DFT results

Within revPBE, MnNi in P4/mmm is found to have a unit-cell volume (2 atoms) of 24.10 Å³.